{"formula": "Co2Al2S5", "sg": "Pm", "xc": "r²SCAN+rVV10", "E(lowest non-FM order) − E(FM) [meV per magnetic atom]": -165}
{"formula": "Al5 As1 Sb4", "sg": "I-4, #82", "xc": "r2SCAN", "ΔHf [eV atom⁻¹]": -0.32}
{"formula": "B6 Sc1 V2", "sg": "P63/mmc, #194", "xc": "r2SCAN", "ρ [g/cm³]": 4.651, "mean nearest-neighbour (NN) spacing [Å]": 1.940, "length of lattice vector a [Å]": 5.232, "unit-cell edge length c [Å]": 6.378}
{"formula": "CeCo2CmO6", "sg": "P21", "xc": "r²SCAN+U", "Cm 6d orbital occupancy per atom": 1.2, "centre of the filled Cm 6d band with respect to the valence band maximum [eV]": -3.55, "Cm 5f orbital occupancy per atom": 7.1, "centre of the filled Cm 5f band with respect to the valence band maximum [eV]": -1.02, "n(O 2p) per atom summed over filled states": 4.9, "barycentre of the filled part of the O 2p band referenced to the valence band edge Ev [eV]": -2.98}
{"formula": "interface between Zr and AlSb(001)", "xc": "r2SCAN", "interface energy per unit area [J/m^2]": -0.32}
{"formula": "Na2 O2", "sg": "P-62m, #189", "case": "n-type conduction", "xc": "r²SCAN+SOC", "peak τ-scaled power factor σS²/τ at 900 K under the constraint abs(S) ≥ 100 μV K⁻¹ [×10¹⁰ W/(m K² s)]": 27}
{"formula": "MgSn2O2(PO4)2", "sg": "Fdd2", "xc": "r2SCAN", "energy above the ground-state hull [meV per atom]": 93, "cohesive energy (E_coh) [eV atom⁻¹]": 5.12, "ρ [g/cm³]": 4.34, "ΔHf (incl. SOC) [eV atom⁻¹]": -2.226}
{"formula": "Ga3 Ge2 La3 Ni1", "sg": "P-62m, #189", "xc": "r2SCAN", "average Bader charge of La [e]": 1.38, "average Bader charge of Ni [e]": -0.68, "average Bader charge of Ga [e]": -0.29, "average Bader charge of Ge [e]": -1.28}
{"formula": "Mg5Pd6Sn", "sg": "Cmmm", "xc": "r2SCAN", "average atomic basin volume of magnesium from Bader analysis [Å³]": 5.6, "average atomic basin volume of palladium from Bader analysis [Å³]": 24.5, "average atomic basin volume of tin from Bader analysis [Å³]": 18.2}
{"formula": "La4CoCu3", "sg": "Pmm2", "xc": "r2SCAN", "cell volume per atom [A^3/atom]": 24.5}
{"formula": "SrAu4Zn2Al", "sg": "R-3m", "xc": "r2SCAN", "ħω_p (intraband, unscreened) [eV]": 5.97, "smallest eigenvalue of the unscreened plasma frequency tensor [eV]": 3.55, "lowest-energy plasmon [eV]": 11.65, "negative of the ratio of the real to the imaginary part of the permittivity at 633 nm": 0.39, "solar absorptance at zero transmittance [%]": 27, "light transmittance τv of a 10 nm layer [%]": 21}
{"formula": "Mg4 O12 Ti1 Zr3", "sg": "P-1, #2", "xc": "MACE-MPA-0 (machine-learned potential)", "remark": "doubtful: the cell and its end members may not have kept one structure", "mixing enthalpy with respect to Pnma MgTiO3 and Pnma MgZrO3 [meV per atom]": 8.387}